crystal; symmetry; system; functional; remark; work function [eV]
Pd4Sb; I4/m; (001) facet; r2SCAN; -; 4.83
half-Heusler BiPtEr; -; (111) facet, top layer Er, then Pt; r2SCAN; -; 3.14
Zr2CO; R3m; (01-12) facet, top layer Zr, then C, Zr and O; r2SCAN; -; 4.06
Zr2S; Pnnm; (010) facet; r2SCAN; -; 3.53
Ca5MnP4; Cm; (010) surface, 6.1 Å film; HSE12s; not the ground state; 3.41
InPd2Sr; Pnma; (201) facet; r2SCAN; -; 3.12
Ga4PdSc5; P4/mmm; (110) facet, 9.4-Å-thick slab; HSE06; -; 3.81
AuPd2V; R3m; (11-20) facet, 5.5-Å-thick slab; PBEsol; -; 4.69
CuRh2La2Ge3; Amm2; (001) facet, top layer La, then Ge and Cu; r2SCAN; -; 2.36
ZnIr2Ca2; Immm; (001) facet; PBEsol; -; 1.95
Mn6AlSi; C2/m; (10-2) surface; r2SCAN; -; 4.27
RuSbAs; P21/c; (100) surface; r2SCAN+rVV10; -; 4.65
GaCa3O; Pm-3m; (110) facet, top layer 0.5 Ca (out of 2 Ca), then CaGaO; r2SCAN; -; 3.04
PrCuAl3; I4mm; (101) surface, ending in Al over Cu; r2SCAN; -; 4.62
Sn2Mg2Ba; P4/nmm; (106) facet; r2SCAN; -; 3.70
GaAuMg; P-62m; (11-21) facet, top layer a half layer of Au, then 2 Au; r2SCAN; -; 4.04
L21 InZrPd2; -; (331) facet; r2SCAN; -; 4.27
YbCu4Cd; F-43m; (111) surface, ending in half a plane of Cd over Cu; r2SCAN; -; 3.87
Pt6Si5; P21/m; (103) facet; r2SCAN; -; 4.85
Ti5In6; Immm; (001) surface, 13.2 Å film; r2SCAN; -; 3.96
Rh5RuY6; Cmmm; (021) facet, top layer a half layer of Rh, then Y, Rh, Y, Rh, Y, Rh, Y and Ru; r2SCAN; -; 3.12
Fe3Ga2; R-3m; (01-15) surface, ending in Fe3Ga2 over Fe3Ga2; r2SCAN; -; 4.58
Pb5In4Ca; P4/mmm; (115) facet; r2SCAN; -; 3.80
La5Pt2; C2/c; (001) surface, ending in LaPt over La; r2SCAN; -; 2.92
Ga3Fe2Mn4; I4/mmm; (109) facet; r2SCAN; -; 4.48
PtNi2; C2/m; (100) facet, top layer NiPt, then 2 Ni; r2SCAN; -; 4.59
SrRhBi2; Immm; (101) surface; r2SCAN+rVV10; -; 3.08
rock-salt ScAs; Fm-3m; (111) surface, ending in half a plane of As over Sc; r2SCAN; -; 5.45
Dy2CuGe6; Amm2; (001) surface, ending in 2 Ge over Cu; r2SCAN; -; 5.29
Y6Al2O; Fm-3m; (311) surface; PBEsol; -; 3.20
Al2Cu4Zr3; C2/m; (001) facet, 14.1-Å-thick slab; r2SCAN; -; 3.95
Co3FeGe; Cmcm; (010) facet, 14.1-Å-thick slab; PBEsol; -; 4.47